Computed values

- rhodium oxide RhO₂ (Pa-3): r2SCAN magnetic moment per formula unit 0.79 μB